## ordered Ge₀.₅Si₀.₅O₂ (Pmn2₁, No. 31)
GGA-PBEsol results
unit cell volume (12 atoms): 104.5 Å³

## LaBaTe₂ (R-3m, No. 166)
HSE06 results
unit cell volume (hexagonal axes): 453.5 Å³
number of formula units Z: 3

## MoZrO₅ (Pm, No. 6)
MACE-MPA-0 (machine-learned potential) results
unit cell volume: 102.2 Å³
number of formula units Z: 1

## GaNi₂W (P4/mmm, No. 123)
GGA-PBEsol results
unit cell volume (Z = 1): 49.48 Å³
volume per atom: 12.37 Å³

## SbTe16Se7O56 (Cm)
HSE06+D3 results
unit cell volume (Z = 2): 2413 Å³
volume per atom: 15.08 Å³

## ZrSiCSn (P3m1, No. 156)
PET-MAD-S 1.6 (machine-learned potential) results
unit cell volume (4 atoms): 77.00 Å³
volume per atom: 19.25 Å³

## GaInZnTe₄ (C2, No. 5)
WC results
unit cell volume: 431.7 Å³
number of atoms in the cell: 14
volume per atom: 30.84 Å³

## CuAc₂RbTeSe₃ (Cmcm, No. 63)
r²SCAN results
unit cell volume: 1067 Å³
number of atoms in the cell: 32

## Sn₂Zn₃Pt₃ (Pm, No. 6)
PET-OMat-S (machine-learned potential) results
unit cell volume (8 atoms): 141.9 Å³

## CCl₃F₃Ge (C2/m, No. 12)
LDA results
unit cell volume: 613.6 Å³
number of formula units Z: 4

## GeHf2N4 (Pm)
GGA-PBE results
unit cell volume: 210.7 Å³
number of atoms in the cell: 14

## SnOS (P2₁3, No. 198)
LDA results
unit cell volume (Z = 4): 183.7 Å³
volume per atom: 15.30 Å³

## CsGdHgSe3 (Cmcm)
RPBE results
unit cell volume: 856.3 Å³
number of formula units Z: 4

## Sn₃Ba₂O₈ (C2/m, No. 12)
HSE06 results
unit cell volume (Z = 2): 419.4 Å³

## Mg2AsI (R3m)
PET-OMAD-S (machine-learned potential) results
unit cell volume (hexagonal axes): 373.9 Å³
number of atoms in the cell: 12

## CuAl2-type NiZr₂
r²SCAN results
unit cell volume: 219.8 Å³
number of formula units Z: 4